crystal & space group & functional & result \\
\hline
CaMgAsCl & R-3m & r2SCAN+D3(BJ) & cell volume V (hexagonal axes, Z = 6) 580.9 Å³ \\
Ag2 S1 Te2 & C2/m, no. 12 & DFT (PBEsol) & cell volume 521.4 Å³; number of atoms in the cell 20 \\
Ca1 Cu5 & P6/mmm, no. 191 & DFT (PBEsol) & cell volume (Z = 1) 87.25 Å³; volume per atom 14.54 Å³ \\
HYSe2 & R3m & PET-OMat-S (machine-learned potential) & unit-cell volume (hexagonal axes, 12 atoms) 316.9 Å³ \\